Calculated properties

Q: What does r²SCAN+rVV10 give for amorphous Ge23Se53S24 (remark: a learned potential made the glass; this method failed its lab check; its conductivities tend to be low)?
A: The AF thermal conductivity at 100 K is 0.117 W m-1 K-1, the AF thermal conductivity at 150 K is 0.125 W m-1 K-1, the AF thermal conductivity at 200 K is 0.128 W m-1 K-1, the AF thermal conductivity at 250 K is 0.130 W m-1 K-1, the AF thermal conductivity at 400 K is 0.133 W m-1 K-1 and the AF thermal conductivity at 500 K is 0.133 W m-1 K-1.

Task: estimate the r²SCAN+rVV10 result for amorphous Te40Si37Se23 (remark: a learned potential made the glass; this method failed its lab check; its conductivities tend to be low).
Answer: AF thermal conductivity at 100 K 0.115 W m-1 K-1, AF thermal conductivity at 150 K 0.124 W m-1 K-1, AF thermal conductivity at 200 K 0.129 W m-1 K-1, AF thermal conductivity at 250 K 0.132 W m-1 K-1, AF thermal conductivity at 400 K 0.136 W m-1 K-1 and AF thermal conductivity at 500 K 0.137 W m-1 K-1

Q: What does r²SCAN+rVV10 give for amorphous Al61Ti29La10 oxide (remark: a learned potential made the glass; this method failed its lab check; its conductivities tend to be low)?
A: The AF thermal conductivity at 100 K is 0.483 W m-1 K-1, the AF thermal conductivity at 150 K is 0.750 W m-1 K-1, the AF thermal conductivity at 200 K is 0.954 W m-1 K-1, the AF thermal conductivity at 250 K is 1.10 W m-1 K-1, the AF thermal conductivity at 400 K is 1.35 W m-1 K-1 and the AF thermal conductivity at 500 K is 1.43 W m-1 K-1.

Task: estimate the r²SCAN+rVV10 result for amorphous Al45Sr27Si23Ba5 oxynitride with 32% N (remark: a learned potential made the glass; this method failed its lab check; its conductivities tend to be low).
Answer: AF thermal conductivity at 100 K 0.369 W m-1 K-1, AF thermal conductivity at 150 K 0.519 W m-1 K-1, AF thermal conductivity at 200 K 0.625 W m-1 K-1, AF thermal conductivity at 250 K 0.701 W m-1 K-1, AF thermal conductivity at 400 K 0.828 W m-1 K-1 and AF thermal conductivity at 500 K 0.870 W m-1 K-1

Q: What does r²SCAN+rVV10 give for amorphous Si70Zr21B9 oxynitride with 16% N (remark: a learned potential made the glass; this method failed its lab check; its conductivities tend to be low)?
A: The AF thermal conductivity at 100 K is 0.384 W m-1 K-1, the AF thermal conductivity at 150 K is 0.534 W m-1 K-1, the AF thermal conductivity at 200 K is 0.639 W m-1 K-1, the AF thermal conductivity at 250 K is 0.717 W m-1 K-1, the AF thermal conductivity at 400 K is 0.857 W m-1 K-1 and the AF thermal conductivity at 500 K is 0.909 W m-1 K-1.

Q: What does r²SCAN+rVV10 give for amorphous S49Ge30Sb21 (remark: a learned potential made the glass; this method failed its lab check; its conductivities tend to be low)?
A: The AF thermal conductivity at 600 K is 0.198 W m-1 K-1.

Q: What does r²SCAN+rVV10 give for amorphous ZnO-In2O3-SnO2 (molar ratio 74.3:14.3:11.4) (remark: a learned potential made the glass; this method failed its lab check; its conductivities tend to be low)?
A: The AF thermal conductivity at 100 K is 0.468 W m-1 K-1, the AF thermal conductivity at 150 K is 0.606 W m-1 K-1, the AF thermal conductivity at 200 K is 0.700 W m-1 K-1, the AF thermal conductivity at 250 K is 0.762 W m-1 K-1, the AF thermal conductivity at 400 K is 0.856 W m-1 K-1 and the AF thermal conductivity at 500 K is 0.883 W m-1 K-1.

Task: estimate the r²SCAN+rVV10 result for amorphous HfO2–ZrO2–Al2O3 (45.7 mol% HfO2, 40 mol% ZrO2, 14.3 mol% Al2O3) (remark: a learned potential made the glass; this method failed its lab check; its conductivities tend to be low).
Answer: AF thermal conductivity at 100 K 0.410 W m-1 K-1, AF thermal conductivity at 150 K 0.590 W m-1 K-1, AF thermal conductivity at 200 K 0.727 W m-1 K-1, AF thermal conductivity at 250 K 0.828 W m-1 K-1, AF thermal conductivity at 400 K 0.994 W m-1 K-1 and AF thermal conductivity at 500 K 1.05 W m-1 K-1

Q: What does r²SCAN+rVV10 give for amorphous C38H33Si29 at 2.379 g/cm³ (remark: a learned potential made the glass; this method failed its lab check; its conductivities tend to be low)?
A: The AF thermal conductivity at 100 K is 0.414 W m-1 K-1, the AF thermal conductivity at 150 K is 0.643 W m-1 K-1, the AF thermal conductivity at 200 K is 0.809 W m-1 K-1, the AF thermal conductivity at 250 K is 0.929 W m-1 K-1, the AF thermal conductivity at 400 K is 1.13 W m-1 K-1 and the AF thermal conductivity at 500 K is 1.20 W m-1 K-1.

Q: What does r²SCAN+rVV10 give for amorphous Al2O3-La2O3 (molar ratio 66:34) (remark: a learned potential made the glass; this method failed its lab check; its conductivities tend to be low)?
A: The AF thermal conductivity at 600 K is 1.08 W m-1 K-1.

Q: What does r²SCAN+rVV10 give for amorphous Se49S29As22 (remark: a learned potential made the glass; this method failed its lab check; its conductivities tend to be low)?
A: The AF thermal conductivity at 600 K is 0.135 W m-1 K-1.

Task: estimate the r²SCAN+rVV10 result for amorphous ZnO–Ga2O3 (77.3 mol% ZnO, 22.7 mol% Ga2O3) (remark: a learned potential made the glass; this method failed its lab check; its conductivities tend to be low).
Answer: AF thermal conductivity at 600 K 0.854 W m-1 K-1

Q: What does r²SCAN+rVV10 give for amorphous Al2O3–HfO2–La2O3 (54.6 mol% Al2O3, 31.9 mol% HfO2, 13.4 mol% La2O3) (remark: a learned potential made the glass; this method failed its lab check; its conductivities tend to be low)?
A: The AF thermal conductivity at 100 K is 0.387 W m-1 K-1, the AF thermal conductivity at 150 K is 0.577 W m-1 K-1, the AF thermal conductivity at 200 K is 0.725 W m-1 K-1, the AF thermal conductivity at 250 K is 0.835 W m-1 K-1, the AF thermal conductivity at 400 K is 1.02 W m-1 K-1 and the AF thermal conductivity at 500 K is 1.08 W m-1 K-1.

Task: estimate the r²SCAN+rVV10 result for amorphous Te53Sb39Ge8 (remark: a learned potential made the glass; this method failed its lab check; its conductivities tend to be low).
Answer: AF thermal conductivity at 100 K 0.150 W m-1 K-1, AF thermal conductivity at 150 K 0.156 W m-1 K-1, AF thermal conductivity at 200 K 0.158 W m-1 K-1, AF thermal conductivity at 250 K 0.159 W m-1 K-1, AF thermal conductivity at 400 K 0.161 W m-1 K-1 and AF thermal conductivity at 500 K 0.161 W m-1 K-1

Q: What does r²SCAN+rVV10 give for amorphous SnO2-ZnO-In2O3 (molar ratio 64.1:25.4:10.5) (remark: a learned potential made the glass; this method failed its lab check; its conductivities tend to be low)?
A: The AF thermal conductivity at 600 K is 0.897 W m-1 K-1.

Q: What does r²SCAN+rVV10 give for amorphous Al2O3–Nb2O5–La2O3 (70 mol% Al2O3, 24 mol% Nb2O5, 6 mol% La2O3) (remark: a learned potential made the glass; this method failed its lab check; its conductivities tend to be low)?
A: The AF thermal conductivity at 100 K is 0.440 W m-1 K-1, the AF thermal conductivity at 150 K is 0.662 W m-1 K-1, the AF thermal conductivity at 200 K is 0.830 W m-1 K-1, the AF thermal conductivity at 250 K is 0.955 W m-1 K-1, the AF thermal conductivity at 400 K is 1.17 W m-1 K-1 and the AF thermal conductivity at 500 K is 1.24 W m-1 K-1.

Q: What does r²SCAN+rVV10 give for amorphous HfO2-doped ZrO2 (6 mol% HfO2) (remark: a learned potential made the glass; this method failed its lab check; its conductivities tend to be low)?
A: The AF thermal conductivity at 100 K is 0.496 W m-1 K-1, the AF thermal conductivity at 150 K is 0.714 W m-1 K-1, the AF thermal conductivity at 200 K is 0.869 W m-1 K-1, the AF thermal conductivity at 250 K is 0.976 W m-1 K-1, the AF thermal conductivity at 400 K is 1.14 W m-1 K-1 and the AF thermal conductivity at 500 K is 1.19 W m-1 K-1.

Task: estimate the r²SCAN+rVV10 result for amorphous Te49Se24Ge22Sb5 (remark: a learned potential made the glass; this method failed its lab check; its conductivities tend to be low).
Answer: AF thermal conductivity at 100 K 0.116 W m-1 K-1, AF thermal conductivity at 150 K 0.120 W m-1 K-1, AF thermal conductivity at 200 K 0.122 W m-1 K-1, AF thermal conductivity at 250 K 0.122 W m-1 K-1, AF thermal conductivity at 400 K 0.123 W m-1 K-1 and AF thermal conductivity at 500 K 0.124 W m-1 K-1

Q: What does r²SCAN+rVV10 give for amorphous Se53Sb21In20Ge6 (remark: a learned potential made the glass; this method failed its lab check; its conductivities tend to be low)?
A: The AF thermal conductivity at 100 K is 0.181 W m-1 K-1, the AF thermal conductivity at 150 K is 0.195 W m-1 K-1, the AF thermal conductivity at 200 K is 0.201 W m-1 K-1, the AF thermal conductivity at 250 K is 0.204 W m-1 K-1, the AF thermal conductivity at 400 K is 0.207 W m-1 K-1 and the AF thermal conductivity at 500 K is 0.208 W m-1 K-1.

Q: What does r²SCAN+rVV10 give for amorphous Ta2O5–Nb2O5–ZrO2–HfO2 (43.2 mol% Ta2O5, 16.8 mol% Nb2O5, 24 mol% ZrO2, 16 mol% HfO2) (remark: a learned potential made the glass; this method failed its lab check; its conductivities tend to be low)?
A: The AF thermal conductivity at 100 K is 0.377 W m-1 K-1, the AF thermal conductivity at 150 K is 0.513 W m-1 K-1, the AF thermal conductivity at 200 K is 0.613 W m-1 K-1, the AF thermal conductivity at 250 K is 0.686 W m-1 K-1, the AF thermal conductivity at 400 K is 0.811 W m-1 K-1 and the AF thermal conductivity at 500 K is 0.852 W m-1 K-1.

Q: What does r²SCAN+rVV10 give for amorphous Al0.66Ca0.2Si0.14O1.12N0.23 (remark: a learned potential made the glass; this method failed its lab check; its conductivities tend to be low)?
A: The AF thermal conductivity at 100 K is 0.503 W m-1 K-1, the AF thermal conductivity at 150 K is 0.757 W m-1 K-1, the AF thermal conductivity at 200 K is 0.940 W m-1 K-1, the AF thermal conductivity at 250 K is 1.07 W m-1 K-1, the AF thermal conductivity at 400 K is 1.29 W m-1 K-1 and the AF thermal conductivity at 500 K is 1.36 W m-1 K-1.

Q: What does r²SCAN+rVV10 give for amorphous Ge35Ga18Te26Se21 (remark: a learned potential made the glass; this method failed its lab check; its conductivities tend to be low)?
A: The AF thermal conductivity at 600 K is 0.193 W m-1 K-1.

Task: estimate the r²SCAN+rVV10 result for amorphous SiO2–Al2O3–CaO (50.6 mol% SiO2, 23.5 mol% Al2O3, 25.9 mol% CaO) (remark: a learned potential made the glass; this method failed its lab check; its conductivities tend to be low).
Answer: AF thermal conductivity at 100 K 0.468 W m-1 K-1, AF thermal conductivity at 150 K 0.665 W m-1 K-1, AF thermal conductivity at 200 K 0.801 W m-1 K-1, AF thermal conductivity at 250 K 0.898 W m-1 K-1, AF thermal conductivity at 400 K 1.06 W m-1 K-1 and AF thermal conductivity at 500 K 1.12 W m-1 K-1

Task: estimate the r²SCAN+rVV10 result for amorphous B37N31C27H5 at 2.925 g/cm³ (remark: a learned potential made the glass; the glass is under strong stress; this method failed its lab check; its conductivities tend to be low).
Answer: AF thermal conductivity at 100 K 0.473 W m-1 K-1, AF thermal conductivity at 150 K 0.887 W m-1 K-1, AF thermal conductivity at 200 K 1.30 W m-1 K-1, AF thermal conductivity at 250 K 1.67 W m-1 K-1, AF thermal conductivity at 400 K 2.45 W m-1 K-1 and AF thermal conductivity at 500 K 2.75 W m-1 K-1

Q: What does r²SCAN+rVV10 give for amorphous Hf65Si22Y13 oxide (remark: a learned potential made the glass; this method failed its lab check; its conductivities tend to be low)?
A: The AF thermal conductivity at 600 K is 0.856 W m-1 K-1.

Task: estimate the r²SCAN+rVV10 result for amorphous SiO2-GeO2 (molar ratio 70:30) (remark: a learned potential made the glass; the cells have voids; this method failed its lab check; its conductivities tend to be low).
Answer: AF thermal conductivity at 100 K 0.445 W m-1 K-1, AF thermal conductivity at 150 K 0.584 W m-1 K-1, AF thermal conductivity at 200 K 0.674 W m-1 K-1, AF thermal conductivity at 250 K 0.735 W m-1 K-1, AF thermal conductivity at 400 K 0.845 W m-1 K-1 and AF thermal conductivity at 500 K 0.885 W m-1 K-1

Q: What does r²SCAN+rVV10 give for amorphous Al2O3–TiO2 (42.9 mol% Al2O3, 57.1 mol% TiO2) (remark: a learned potential made the glass; this method failed its lab check; its conductivities tend to be low)?
A: The AF thermal conductivity at 600 K is 1.68 W m-1 K-1.

Q: What does r²SCAN+rVV10 give for amorphous Zr57Mg29La14 oxide (remark: a learned potential made the glass; this method failed its lab check; its conductivities tend to be low)?
A: The AF thermal conductivity at 600 K is 1.11 W m-1 K-1.

Q: What does r²SCAN+rVV10 give for amorphous B58C6Si36 (mass density 2.074 g cm⁻³) (remark: a learned potential made the glass; this method failed its lab check; its conductivities tend to be low)?
A: The AF thermal conductivity at 600 K is 0.858 W m-1 K-1.

Q: What does r²SCAN+rVV10 give for amorphous Si0.42Al0.23Zr0.23Sr0.12O0.81N0.64 (remark: a learned potential made the glass; this method failed its lab check; its conductivities tend to be low)?
A: The AF thermal conductivity at 100 K is 0.394 W m-1 K-1, the AF thermal conductivity at 150 K is 0.565 W m-1 K-1, the AF thermal conductivity at 200 K is 0.691 W m-1 K-1, the AF thermal conductivity at 250 K is 0.784 W m-1 K-1, the AF thermal conductivity at 400 K is 0.946 W m-1 K-1 and the AF thermal conductivity at 500 K is 1.00 W m-1 K-1.

Task: estimate the r²SCAN+rVV10 result for amorphous ZnO-HfO2 (molar ratio 80:20) (remark: a learned potential made the glass; this method failed its lab check; its conductivities tend to be low).
Answer: AF thermal conductivity at 600 K 0.848 W m-1 K-1

Task: estimate the r²SCAN+rVV10 result for amorphous Ge27Sb10Se34Te29 (remark: a learned potential made the glass; this method failed its lab check; its conductivities tend to be low).
Answer: AF thermal conductivity at 100 K 0.130 W m-1 K-1, AF thermal conductivity at 150 K 0.136 W m-1 K-1, AF thermal conductivity at 200 K 0.139 W m-1 K-1, AF thermal conductivity at 250 K 0.140 W m-1 K-1, AF thermal conductivity at 400 K 0.141 W m-1 K-1 and AF thermal conductivity at 500 K 0.141 W m-1 K-1